Cl replacing O in gurimite (Ba$_3$V$_2$O$_8$) (site 6c at 0 0 0.33) was studied in HSE06, where its transition level above valence band (+1/0) equals 3.22 eV and its transition level below conduction band (+1/0) equals 2.17 eV.